Computed values

Within DFT-PBEsol, Ca$_3$Ni$_8$In$_4$ [P6$_3$mc] is found to have a magnetic moment of 0.00 μB/formula unit.

Within DFT-r2SCAN, KBa2AlTe4 [I-42m] is found to have a net magnetic moment of 0.00 μB per formula unit.